Calculations on TiCaNaCl6 (No. 15) with DFT-HSE06 yield a highest Ti on-site moment magnitude within atom-centered spheres of 0.83 Bohr magnetons.